Q: What does r2SCAN+U give for tetragonal spinel Mn3O4?
A: The ΔE = E(FM) − E(lowest order, noncollinear included) is 44 meV per magnetic atom.